Within PBEsol, at 300 K with vibrations, hexagonal DyZnSn (No. 194) is found to have a V(300 K) from PBEsol including phonons of 22.32 Å^3/atom.